Calculated properties

Q: What does r²SCAN give for GaB₃N₄ (P-43m)?
A: The ρ_calc is 4.572 g cm⁻³, the avg. NN distance r_NN is 1.651 Å, the a-axis lattice constant is 3.859 Å, the average distance between B and its 4 nearest neighbours is 1.627 Å and the average distance between Ga and its 4 nearest neighbours is 1.820 Å.

Task: estimate the HSE result for the sulfur 2p3/2 core state in Ag₃TaS₄ (P-43m).
Answer: core-level-to-VBM binding energy difference 160.90 eV

Task: estimate the r2SCAN+rVV10 result for Pb₃MgCl₈ (R-3m).
Answer: shortest Mg–Cl bond length 2.56 Å and shortest Pb–Cl bond length 2.85 Å

Q: What does r²SCAN give for Y2RhPtSi4 (Amm2)?
A: The 4d-projected local density of states at the Fermi level per eV per yttrium atom is 0.45, the 4d-projected local density of states at the Fermi level per eV per rhodium atom is 0.28, the 5d-projected local density of states at the Fermi level per eV per platinum atom is 0.16 and the 3p-projected local density of states at the Fermi level per eV per silicon atom is 0.21.

Task: estimate the r2SCAN+rVV10 result for MnSiS₄ (C2/m).
Answer: magnetic moment 0.00 μB per atom

Q: What does HSE06 + spin-orbit coupling give for mobile holes (h⁺) in La₂SnS₅ (Pbam)?
A: The highest power factor normalised by the relaxation time at 300 K is 7.8 ×10¹⁰ W/(m K² s), the highest power factor normalised by the relaxation time at 600 K is 20 ×10¹⁰ W/(m K² s) and the highest power factor normalised by the relaxation time at 900 K is 30 ×10¹⁰ W/(m K² s).

Task: estimate the r²SCAN result for La₂TiZnAs₂O₂ (P-4m2).
Answer: V/N 19.3 Å3/atom

Task: estimate the r²SCAN result for MgIn₈Sn₂ (P4/mmm).
Answer: 5s orbital population per In atom (occupied states) 1.4, centre of gravity of the occupied In 5s states with respect to the Fermi energy -4.64 eV, 5p orbital population per In atom (occupied states) 1.8, centre of gravity of the occupied In 5p states with respect to the Fermi energy -3.39 eV, 5s orbital population per Sn atom (occupied states) 1.6 and centre of gravity of the occupied Sn 5s states with respect to the Fermi energy -6.50 eV

In the lab, Sn2S3 (Pnma) shows a density of 4.87 g/cm³ (ottemannite, synthetic).
Task: estimate the r2SCAN+rVV10 result for ottemannite Sn2S3 (Pnma).
Answer: ρ_calc 4.67 g cm⁻³, E_compound − E_competing phases -1 meV/atom and crystal binding energy relative to isolated atoms 3.76 eV atom⁻¹

Q: What does GGA-PBEsol give for B substituting for P in BaPdP (P213) (1 in 16)?
A: The ΔE_sub is 2.42 eV.

Task: estimate the r²SCAN result for UPtSn (P-62m).
Answer: V_zz(Sn) 9.02 ×10²¹ V/m²

Task: estimate the r²SCAN result for Th₂ScAl₃ (P6₃/mmc).
Answer: mean Th Bader volume 27.9 Å³, mean Sc Bader volume 12.7 Å³ and mean Al Bader volume 23.3 Å³